First-principles data

When the β-Al0.25In0.5Ga1.25O3/β-(AlxGa1−x)2O3 (x = 0.125) interface on β-In0.25Ga1.75O3(010) is calculated with a dielectric-dependent hybrid with spin–orbit coupling (remark: this method failed a lab check: barrier for holes), the valence-band offset (β-Al0.25In0.5Ga1.25O3 minus β-Al0.25Ga1.75O3) is 0.0575 eV.